LiUO2(AsO4)·4H2O (space group P4/n)
functional: r2SCAN+rVV10
stiffness coefficient c11: 87.3 GPa
stiffness coefficient c12: 7.0 GPa
stiffness coefficient c13: 19.6 GPa
stiffness coefficient c33: 38.8 GPa
stiffness coefficient c44: 6.6 GPa
stiffness coefficient c66: 14.1 GPa

NbVTe4 (space group P-3m1), 1 + 1 superlattice
functional: optPBE-vdW
average DOS within approximately ±0.4 eV of the Fermi level: 0.766 states/eV per atom
spin polarisation in the vicinity of the Fermi level: 22.73 %
largest local spin magnetic moment μ_spin: 1.048 Bohr magnetons

Cr2CoAl3 (space group P4/mmm)
functional: PBEsol
remark: not the ground state
wavenumber of the lowest-lying optical phonon at the Brillouin zone centre (negative if imaginary): 167.4 cm⁻¹

Sr3TiVO7 (space group I4mm), neutral Vac_{Sr} defect, site 2a at 0 0 0.36, Sr-rich
functional: r2SCAN+U
total magnetic moment change ΔM: 0.0 Bohr magnetons

Ba4AgSb3O12 (space group Im-3m)
functional: r²SCAN
mean phonon frequency ⟨ω⟩ for Ag atoms: 130 cm⁻¹
mean phonon frequency ⟨ω⟩ for Ba atoms: 97 cm⁻¹
mean phonon frequency ⟨ω⟩ for Sb atoms: 224 cm⁻¹
mean phonon frequency ⟨ω⟩ for O atoms: 360 cm⁻¹

2H-MoS2, Re_{Mo}-V_{S}
functional: HSE06
remark: the donor level of Re_Mo is probably too deep
Eb for (Re_{Mo}–V_{S})⁺¹ formed from Re_{Mo}⁺¹ + V_{S}⁰ (> 0 is attractive): 0.07 eV
Eb for (Re_{Mo}–V_{S})⁰ formed from Re_{Mo}⁺¹ + V_{S}⁻¹ (> 0 is attractive): 0.72 eV
Eb for (Re_{Mo}–V_{S})⁻¹ formed from Re_{Mo}⁰ + V_{S}⁻¹ (> 0 is attractive): 0.93 eV

Sr2LaSbO6 (space group R-3)
functional: r²SCAN
energy above the convex hull: 12 meV per atom
E_coh: 5.55 eV atom⁻¹
density ρ: 5.80 g cm⁻³
energy of formation including the spin-orbit interaction: -2.836 eV atom⁻¹
expt.: Sr2LaSbO6 (cubic, Fm-3m): density 5.91 g/cm³

KNd2NbO6 (space group C2/m)
functional: r²SCAN
wavenumber of the most intense infrared band: 322 cm⁻¹
integrated intensity of the strongest infrared absorption band: 977 km/mol
sum of IR intensities: 8386 km/mol
highest infrared-active longitudinal optical mode frequency: 843 cm⁻¹

LaFe9Al2 (space group P4/mbm)
functional: r²SCAN
La 5d PDOS at EF (states/eV/La atom): 0.70
La 4f PDOS at EF (states/eV/La atom): 0.085
Fe 3d PDOS at EF (states/eV/Fe atom): 0.72
Al 3p PDOS at EF (states/eV/Al atom): 0.29

Sr3Ga3Al8 (space group Immm)
functional: r²SCAN
Bader partial charge averaged over Sr sites: 1.27 e
Bader partial charge averaged over Ga sites: -0.82 e
Bader partial charge averaged over Al sites: -0.17 e

Ni3AuAl2 (space group P4/mmm)
functional: r²SCAN
optical absorption per unit volume of a small spherical particle in water between 400 and 700 nm: 25 μm²/μm³
optical absorption per unit volume of a small spherical particle in water between 700 and 1350 nm: 5.2 μm²/μm³

NbSnPtS6 (space group P3m1), at 2 GPa
functional: HSE06
average DOS within approximately ±0.2 eV of the Fermi level: 0.183 states/eV per atom

TaMo3Se8 (space group Imm2), Sc_{Mo} defect (site 2 of 2), 1 in 6
functional: HSE06+D3(BJ)
average DOS within approximately ±0.4 eV of the Fermi level: 0.408 states/eV per atom

arsenopyrite-type RhSb2
functional: r2SCAN with spin–orbit coupling
remark: The undoped crystal's own electrons and holes change the coefficient by 10 μV/K or more up to 10¹⁹ per cm³ at 300 K, up to 10²⁰ at 600 K and up to 10²⁰ at 900 K, and the second set's often at heavier doping and lower temperature too. Those values, of which some even have their sign reversed, hang on the gap, and on giving electrons and holes the same relaxation time. HSE06 gives these bands a gap of 0.14 eV
300 K conductivity-to-relaxation-time ratio (undoped): 0.52 ×10¹⁸ per Ω m s
600 K conductivity-to-relaxation-time ratio (undoped): 3.9 ×10¹⁸ per Ω m s
900 K conductivity-to-relaxation-time ratio (undoped): 10 ×10¹⁸ per Ω m s

ordered YTe0.5S0.5 (space group R-3m)
functional: r2SCAN+rVV10
bulk modulus B0: 81 GPa

CaCrB3O7 (space group Cmme)
functional: r2SCAN+U
shear modulus of elasticity: 124 GPa
Young's modulus E: 307 GPa
Poisson's ratio (μ): 0.24
density ρ: 3.73 g cm⁻³
bulk modulus −V(∂P/∂V): 192 GPa
elastic anisotropy (universal index): 0.23